DFT results

| Crystal | Space group | Case | Theory | Remark | Result |
|---|---|---|---|---|---|
| MgSiAsP | I212121, #24 | Nb at the Si position | r2SCAN with HSE06 band edges | - | number of unpaired electrons per defect of charge +1 0.00; number of unpaired electrons per defect of charge 0 1; number of unpaired electrons per defect of charge -1 2 |
| magnesium diselenite (MgSe2O5) | Pbcn, #60 | Cu at the Mg position | r2SCAN with HSE06 band edges | further charges may be stable | number of unpaired electrons per defect of charge +1 2; number of unpaired electrons per defect of charge 0 1; number of unpaired electrons per defect of charge -1 0.00 |
| RhSnS | P21/c, #14 | Rh-site vacancy | r2SCAN with HSE06 band edges | further charges may be stable | number of unpaired electrons per defect of charge +1 0.00; number of unpaired electrons per defect of charge 0 1 |
| wurtz-kesterite CZSiS | - | Co at the Zn position | r2SCAN with HSE06 band edges | Its formation energy is below zero at every Fermi level, so either the crystal takes up this defect in bulk, or a competing phase that would limit it isn't listed | number of unpaired electrons per defect of charge 0 3; number of unpaired electrons per defect of charge -1 2 |
| dizinc titanate (Zn2TiO4) | P4322, #95 | N at the O position, crystallographic site 8d, x/a = 0.02, y/b = 0.26, z/c = 0.25 | r2SCAN with HSE06 band edges | - | number of unpaired electrons per defect of charge +1 2; number of unpaired electrons per defect of charge 0 1; number of unpaired electrons per defect of charge -1 0.00 |
| Ba4In2Te2Se5 | P4/mbm, #127 | Ba-site vacancy, Wyckoff position 4g (0.15, 0.66, 0) | r2SCAN+rVV10 with HSE06 band edges | further charges may be stable | number of unpaired electrons per defect of charge 0 0.00; number of unpaired electrons per defect of charge -1 1; number of unpaired electrons per defect of charge -2 0.00 |
| SrZn2As2 | P-3m1, #164 | Zn antisite on the As site | r2SCAN with HSE06 band edges | - | number of unpaired electrons per defect of charge +2 1; number of unpaired electrons per defect of charge -2 1 |
| Ba3Sn2O7 | I4/mmm | N on O's site, site 8g at 0 0.5 0.1 | r2SCAN with HSE06 band edges | - | number of unpaired electrons per defect of charge +1 2; number of unpaired electrons per defect of charge 0 1; number of unpaired electrons per defect of charge -1 0.00 |
| orthorhombic perovskite barium metatitanate | - | Mn at the Ti position | r2SCAN with HSE06 band edges | By its imaginary polar vibration the perfect crystal would distort at 0 K, and these numbers are for the undistorted form | number of unpaired electrons per defect of charge +3 2; number of unpaired electrons per defect of charge +2 1; number of unpaired electrons per defect of charge +1 2; number of unpaired electrons per defect of charge 0 3; number of unpaired electrons per defect of charge -1 4; number of unpaired electrons per defect of charge -2 5 |
| DyPSe3S | P-1, #2 | N at the S position | r2SCAN+rVV10 with HSE06 band edges | - | number of unpaired electrons per defect of charge +1 0.00; number of unpaired electrons per defect of charge 0 1; number of unpaired electrons per defect of charge -1 0.00 |
| Zn3WN4 | Pmn21 | N on Zn's site, site 4b at 0.25 0.33 0.5 | r2SCAN with HSE06 band edges | - | number of unpaired electrons per defect of charge +3 0.00; number of unpaired electrons per defect of charge +1 0.00; number of unpaired electrons per defect of charge 0 1; number of unpaired electrons per defect of charge -1 0.00; number of unpaired electrons per defect of charge -2 1; number of unpaired electrons per defect of charge -3 0.00 |
| FeSbSe | P21/c, #14 | P at the Se position | r2SCAN with HSE06 band edges | - | number of unpaired electrons per defect of charge 0 1; number of unpaired electrons per defect of charge -1 0.00 |
| NbS4 | C2/c | P on S's site, site 8f at 0.25 0.44 0.56 | r2SCAN+rVV10 with HSE06 band edges | - | number of unpaired electrons per defect of charge 0 1; number of unpaired electrons per defect of charge -1 0.00 |
| dipotassium tritelluride (K2Te3) | Pnma, #62 | F at the Te position, Wyckoff site 4c, atomic coordinates 0.24, 0.25, 0.79 | r2SCAN+rVV10 with HSE06 band edges | - | number of unpaired electrons per defect of charge +1 0.00; number of unpaired electrons per defect of charge 0 1; number of unpaired electrons per defect of charge -1 0.00 |
| Ga2TeSe4 | I4/m, #87 | As at the Se position | r2SCAN+rVV10 with HSE06 band edges | - | number of unpaired electrons per defect of charge +1 0.00; number of unpaired electrons per defect of charge 0 1; number of unpaired electrons per defect of charge -1 0.00 |
| yttrium vanadate (YVO4) | Cmcm, #63 | Mo at the vanadium position | r2SCAN with HSE06 band edges | further charges may be stable | number of unpaired electrons per defect of charge +1 0.00; number of unpaired electrons per defect of charge 0 1 |
| Ag2GaBO4 | I-4, #82 | Mg at the Ga position | r2SCAN with HSE06 band edges | further charges may be stable | number of unpaired electrons per defect of charge 0 1; number of unpaired electrons per defect of charge -1 0.00 |
| Ca3Ga2P4 | C2/c, #15 | Eu at the Ca position, site multiplicity 4, Wyckoff letter e, coordinates 0 0.1 0.25 | r2SCAN with HSE06 band edges | - | number of unpaired electrons per defect of charge +1 6; number of unpaired electrons per defect of charge 0 7 |
| MgS | F-43m | Al on Mg's site | r2SCAN with HSE06 band edges | further charges may be stable | number of unpaired electrons per defect of charge +1 0.00; number of unpaired electrons per defect of charge 0 1 |
| BaWTeO5F2 | P21/c, #14 | Te-site vacancy | r2SCAN with HSE06 band edges | further charges may be stable | number of unpaired electrons per defect of charge +2 0.00; number of unpaired electrons per defect of charge 0 2; number of unpaired electrons per defect of charge -2 0.00; number of unpaired electrons per defect of charge -3 1; number of unpaired electrons per defect of charge -4 0.00 |
| Sr5Mo2N7 | P-1, #2 | Si at the N position, site multiplicity 2, Wyckoff letter i, coordinates 0.03, 0.55, 0.82 | r2SCAN with HSE06 band edges | - | number of unpaired electrons per defect of charge +1 0.00; number of unpaired electrons per defect of charge 0 1; number of unpaired electrons per defect of charge -1 0.00 |
| Ca6GaN5 | P63/mcm, #193 | Ga-site vacancy | r2SCAN with HSE06 band edges | - | number of unpaired electrons per defect of charge +3 0.00; number of unpaired electrons per defect of charge +2 1 |
| BaZrO3 | R-3c | Al on Zr's site | r2SCAN with HSE06 band edges | - | number of unpaired electrons per defect of charge +2 1; number of unpaired electrons per defect of charge 0 1; number of unpaired electrons per defect of charge -1 0.00 |
| LaSbS2Br2 | P21/c, #14 | Te at the Sb position, site multiplicity 4, Wyckoff letter e, coordinates 0.23 0.05 0.96 | r2SCAN+rVV10 with HSE06 band edges | - | number of unpaired electrons per defect of charge +1 0.00; number of unpaired electrons per defect of charge 0 1; number of unpaired electrons per defect of charge -1 0.00 |
| Na2Cu2ZrS4 | C2/m, #12 | vanadium at the Zr position | r2SCAN with HSE06 band edges | - | number of unpaired electrons per defect of charge -1 2 |
| stannite Cu2HgGeS4 | - | Ge antisite on the Cu site | r2SCAN with HSE06 band edges | further charges may be stable | number of unpaired electrons per defect of charge +3 0.00; number of unpaired electrons per defect of charge +2 1; number of unpaired electrons per defect of charge +1 0.00 |
| 2H-copper indium oxide | - | O interstitial | r2SCAN with HSE06 band edges | - | number of unpaired electrons per defect of charge +1 1; number of unpaired electrons per defect of charge 0 2 |
| Sr6Sc2Al4O15 | C2, #5 | Li at the Sr position, Wyckoff site 4c, atomic coordinates 0.17, 0.53, 0.5 | r2SCAN with HSE06 band edges | - | number of unpaired electrons per defect of charge +1 0.00; number of unpaired electrons per defect of charge 0 1; number of unpaired electrons per defect of charge -1 0.00 |
| ZrMo2O8 | P-3m1 | O vacancy, site 2d at 1/3 2/3 0.62 | r2SCAN+rVV10 with HSE06 band edges | further charges may be stable; The perfect crystal gains by a distortion that a defect or a carrier set off in another calculation, so it is probably unstable at 0 K, and these numbers are for the undistorted form | number of unpaired electrons per defect of charge +2 0.00; number of unpaired electrons per defect of charge +1 1; number of unpaired electrons per defect of charge 0 0.00 |
| β-K2CO3 | C2/c | Cl on O's site, site 8f at 0.17 0.4 0.69 | r2SCAN with HSE06 band edges | - | number of unpaired electrons per defect of charge +1 0.00; number of unpaired electrons per defect of charge 0 1; number of unpaired electrons per defect of charge -1 0.00 |
| HgCd2S3 | Cmc21, #36 | S interstitial | r2SCAN+rVV10 with HSE06 band edges | - | number of unpaired electrons per defect of charge +2 0.00; number of unpaired electrons per defect of charge +1 1; number of unpaired electrons per defect of charge 0 0.00 |
| rhodium(III) fluoride (RhF3) | R-3c, #167 | O at the F position | r2SCAN with HSE06 band edges | - | number of unpaired electrons per defect of charge 0 1 |